First-principles data

- La2Ag4TlCd [P4/mmm, #123]: DFT (PBE) volume of the conventional unit cell (Z = 1) 193.2 Å³
- AlB2-type TaB2: MACE-MPA-0 (machine-learned potential) unit-cell volume 27.66 Å³, number of atoms in the cell 3
- CaFeCO2 [P4/mmm, #123]: vdW-DF-C09 unit cell volume (Z = 1) 54.33 Å³
- MgPd2 [Fd-3m, #227]: r2SCAN+SOC unit-cell volume (24 atoms) 404.8 Å³
- Ta2Nb2Pt [Cm]: DFT-LDA volume of the unit cell (10 atoms) 166.6 Å³
- BiSbSe2S [R3m, #160]: PET-OMat-S+D3(BJ) (machine-learned potential) unit cell volume (hexagonal axes, Z = 3) 397.2 Å³
- RbHSe [P21/m, #11]: BEEF-vdW unit cell volume 191.5 Å³, number of atoms in the cell 6
- RhSn4 [P3121, #152]: DFT (PBEsol) unit cell volume (Z = 3) 342.1 Å³
- NiCo2Si6 [Immm]: DFT (PBE) cell volume 232.0 Å³, number of atoms in the cell 18
- LuBiO4 [P2/c]: r2SCAN meta-GGA unit cell volume 151.5 Å³, number of atoms in the cell 12
- B1 RbF: DFT-LDA unit cell volume 163.0 Å³, number of formula units Z 4
- MgCrN2 [R-3m]: r2SCAN+rVV10 unit cell volume (hexagonal axes) 109.4 Å³, number of atoms in the cell 12
- Be3CdS4 [P-43m, #215]: HSE06 hybrid DFT unit-cell volume 134.7 Å³, number of atoms in the cell 8
- FeIr3 [Cmmm]: r2SCAN meta-GGA unit cell volume 110.6 Å³, number of atoms in the cell 8
- CdV2P4O14 [P-1, #2]: SevenNet-l3i5 (machine-learned potential) volume of the conventional unit cell (21 atoms) 264.2 Å³
- In5P3As2 [C2, #5]: r2SCAN+SOC unit cell volume 535.6 Å³, number of formula units Z 2, volume per atom 26.78 Å³